Within r2SCAN meta-GGA, CSZr₂ MAX phase is found to have a heat capacity Cv at 50 K of 8.8 J/(mol K), a heat capacity Cv at 100 K of 35.6 J/(mol K), a heat capacity Cv at 200 K of 68.0 J/(mol K), a heat capacity Cv at 298 K of 82.0 J/(mol K), a heat capacity Cv at 600 K of 94.8 J/(mol K) and a heat capacity Cv at 1000 K of 98.0 J/(mol K).
La12Ru6Sn in Im-3 was studied in r2SCAN meta-GGA, where its formation energy relative to the convex hull equals 86 meV atom⁻¹, its E_coh equals 4.95 eV per atom, its electronic DOS g(EF) equals 0.96 per eV per atom, its band value of the electronic specific heat coefficient equals 43.1 mJ/(mol K²), its mass per unit volume equals 7.26 g/cm³ and its ΔEf with SOC equals -0.305 eV per atom.
Within PBEsol+DMFT, NbSnS4 in P2/m is found to have a Sommerfeld coefficient of 9.012 mJ/(mol K²).
Within PBEsol, harmonic, at constant volume, orthorhombic B₄GdV in Pbam is found to have a constant-volume heat capacity at 298 K (PBEsol, harmonic approximation) of 96.6 J/(mol K).
Within r2SCAN meta-GGA, monoclinic Ca₉In₃O₂ in C2/m is found to have a heat capacity Cv at 50 K of 116 J/(mol K), a heat capacity Cv at 100 K of 228 J/(mol K), a heat capacity Cv at 200 K of 307 J/(mol K), a heat capacity Cv at 298 K of 328 J/(mol K), a heat capacity Cv at 600 K of 343 J/(mol K) and a heat capacity Cv at 1000 K of 347 J/(mol K).
Sm2SiCl2 in P-3m1 was studied in r²SCAN+rVV10, where its formation energy relative to the convex hull equals 15 meV atom⁻¹, its electronic DOS g(EF) equals 0.05 per eV per atom, its band value of the electronic specific heat coefficient equals 0.60 mJ/(mol K²) and its mass per unit volume equals 4.86 g/cm³.
Within PBEsol+DMFT, the (101̄0) surface of kotulskite (PdTe) (3.6 Å film) is found to have a Sommerfeld coefficient of 3.328 mJ/(mol K²).
rhombohedral Hf₃InV₈ in R3m was studied in r2SCAN meta-GGA, where its formation energy relative to the convex hull equals 52 meV atom⁻¹, its E_coh equals 4.91 eV per atom, its electronic DOS g(EF) equals 0.93 per eV per atom, its band value of the electronic specific heat coefficient equals 26.4 mJ/(mol K²), its mass per unit volume equals 8.81 g/cm³ and its ΔEf with SOC equals -0.013 eV per atom.